Calculated properties

formula, symmetry, case, method, K0 [GPa]
Al₂NbTi, P4/mmm, 1/1 SL, PET-OMat-S (machine-learned potential), 124
CuLaPb, P6₃/mmc, -, r²SCAN, 66
Heusler Fe₂SnTi, Fm3̄m, -, r²SCAN, 132
GeRhSe, P2₁, -, r²SCAN, 130
CsHg(NO3)Cl2, P63/mmc, -, r²SCAN, 15
GeTe₃Zr₃, I4₁32, -, r²SCAN+rVV10, 69
Al7P6As, R3m, -, GGA-PBEsol, 85
Bi2O2(TeO3), Aem2, -, r²SCAN+rVV10, 54
Fe₈YZr₃, R3m, -, r²SCAN, 125
Zr2Sn, I4/mmm, -, r²SCAN, 110
As₄HfTi₃, P3m1, -, r²SCAN, 128
PdPtCuIn, Pmmm, -, r²SCAN, 171